Calculated properties

Ca2HfZrP4 in P2/m (on the lattice of Sr2HfZrP4) was studied in r2SCAN meta-GGA, where its lowest optical phonon frequency at Γ (imaginary shown as negative) equals 57.50 cm^-1.

tetragonal La$_{5}$Au$_{4}$Zn in #123 was studied in r2SCAN meta-GGA, where its bulk modulus B$_{0}$ equals 66 GPa.

tetragonal BaPbSnBr$_{6}$ in #102 was studied in r2SCAN+rVV10, where its tin electric field gradient (V$_{zz}$) equals -1.77 ×10²¹ V/m² and its asymmetry parameter of the electric field gradient at Sn equals 0.28.

Within r2SCAN meta-GGA, hexagonal CaLaAu in #189 is found to have an enthalpy of formation of -0.57 eV per atom.

Within HSE06 hybrid DFT, Y2SeSTe in Imm2 is found to have a θ$_{D}$ from the mean sound velocity of 242.5 K.

Within r2SCAN+rVV10 with HSE06 band edges, tetragonal MgAs$_{4}$(101)/zircon-type TaBO$_{4}$(110) is found to have a valence band discontinuity ΔE$_{v}$ (positive if higher in MgAs$_{4}$) of 3.68 eV and a conduction band discontinuity ΔE$_{c}$ (positive if higher in MgAs$_{4}$) of -0.21 eV.

cubic Ti$_{6}$InSn in #200 was studied in r2SCAN meta-GGA, where its ν$_{H}$ equals 0.320, its isotropic aggregate V$_{P}$ equals 5.513 km s⁻¹, its isotropic aggregate V$_{S}$ equals 2.836 km s⁻¹ and its θ$_{D}$ from the mean sound velocity equals 361.1 K.

tetragonal Pd$_{5}$InSe in #123 was studied in r2SCAN meta-GGA, where its imaginary part of the dielectric constant due to interband transitions at 3 eV equals 10 and its imaginary part of the dielectric constant due to interband transitions at 5 eV equals 5.4.